Simulation summary

DFT (r2SCAN) gives Ta6W5Ge (Immm) a theoretical E_gap with SO coupling of 0.00 eV.